DFT results

RhCuO2 [No. 194], temperature: 500
functional: r2SCAN+U
c-axis lattice thermal conductivity at 500 K from the Boltzmann transport equation with r2SCAN+U: 40.04 W/mK